formula  space group  theory  bulk modulus B [GPa]
BiI$_3$Zn$_3$  Pm  PET-OMAD-S (machine-learned potential)  17
MAX-phase InNZr$_2$  -  r2SCAN+rVV10  147